Computed values

With r²SCAN, we obtain for ScHf<sub>3</sub>Pt<sub>4</sub>Sn<sub>4</sub> [P-43m, No. 215] a unit cell volume of 256.9 Å³ and a number of formula units Z of 1. Calculations on K<sub>3</sub>ZnH<sub>5</sub> [I4/mcm, No. 140] with PET-OMAD-S (machine-learned potential) yield a unit cell volume of 602.6 Å³, a number of atoms in the cell of 36 and a volume per atom of 16.74 Å³.